Computed values

DFT (r2SCAN) run on Ba4PdAu2 in C2/m, no. 12 finished: elastic constant C11 = 33.6 GPa, elastic constant C12 = 14.6 GPa, elastic constant C13 = 15.3 GPa, elastic constant C22 = 35.2 GPa, elastic constant C23 = 18.9 GPa, elastic constant C33 = 28.4 GPa
r2SCAN+rVV10 run on C2H7O8P2Yb in P-1, no. 2 finished: elastic constant C45 = -5.4 GPa, elastic constant C46 = 0.3 GPa, elastic constant C56 = 5.7 GPa
r2SCAN+rVV10 run on CoPd2Se6 in C2/m, no. 12 (remark: elastically unstable) finished: elastic constant C46 = 2.9 GPa
DFT (r2SCAN) run on Sr11Ru4O24 in I41/a finished: elastic constant C16 = 2.7 GPa
r2SCAN+U run on MnIn2CrO6 in P1, no. 1 finished: elastic constant C45 = -4.4 GPa, elastic constant C46 = -5.5 GPa, elastic constant C56 = -7.1 GPa
DFT (r2SCAN) run on LaAgGaAl2 in Imm2, no. 44 finished: elastic constant C11 = 138 GPa, elastic constant C12 = 38.6 GPa, elastic constant C13 = 57.6 GPa, elastic constant C22 = 140 GPa, elastic constant C23 = 59.8 GPa, elastic constant C33 = 142 GPa
r2SCAN+rVV10 run on C19H25NO8 in P1, no. 1 finished: elastic constant C24 = -5.5 GPa, elastic constant C25 = -0.4 GPa, elastic constant C26 = 0.9 GPa, elastic constant C34 = -7.6 GPa, elastic constant C35 = 2.8 GPa, elastic constant C36 = -2.0 GPa
r2SCAN+rVV10 run on AlSiSe in R-3m, no. 166 finished: elastic constant C11 = 122 GPa, elastic constant C12 = 33.9 GPa, elastic constant C13 = 13.1 GPa, elastic constant C33 = 43.3 GPa, elastic constant C44 = 11.7 GPa, elastic constant C14 = -1.2 GPa
DFT (r2SCAN) run on Y2CuZn in Fm-3m, no. 225 finished: elastic constant C11 = 106 GPa, elastic constant C12 = 50.7 GPa, elastic constant C44 = 39.1 GPa
DFT (r2SCAN) run on K2Be2Si6O15 in Cmc2_1, no. 36 finished: elastic constant C44 = 38.1 GPa, elastic constant C55 = 67.5 GPa, elastic constant C66 = 39.9 GPa
DFT (r2SCAN) run on Y3RhPt2Zn2In in Amm2 finished: elastic constant C11 = 128 GPa, elastic constant C12 = 97.3 GPa, elastic constant C13 = 95.3 GPa, elastic constant C22 = 147 GPa, elastic constant C23 = 82.1 GPa, elastic constant C33 = 151 GPa
DFT (r2SCAN) run on CaIrAl2 in Cmcm, no. 63 finished: elastic constant C11 = 161 GPa, elastic constant C12 = 14.5 GPa, elastic constant C13 = 66.3 GPa, elastic constant C22 = 89.3 GPa, elastic constant C23 = 29.6 GPa, elastic constant C33 = 130 GPa
DFT (r2SCAN) run on Sm2Cr2C3 in C2/m, no. 12 finished: elastic constant C46 = 18.3 GPa
DFT (r2SCAN) run on NbNiIn in F-43m, no. 216 finished: elastic constant C11 = 271 GPa, elastic constant C12 = 88.7 GPa, elastic constant C44 = 64.5 GPa
DFT (r2SCAN) run on Ti4GaSiN2 in P-6m2, no. 187 finished: elastic constant C11 = 313 GPa, elastic constant C12 = 92.0 GPa, elastic constant C13 = 124 GPa, elastic constant C33 = 328 GPa, elastic constant C44 = 144 GPa
DFT (r2SCAN) run on AgPS2 in R-3 finished: elastic constant C15 = -1.4 GPa